Simulation summary

1. a-(Hf0.62Ti0.38)O2: r²SCAN+rVV10 (remark: a learned potential made the glass) S_vib(300 K) 2.29 k_B per atom, vibrational zero-point energy 70.7 meV atom⁻¹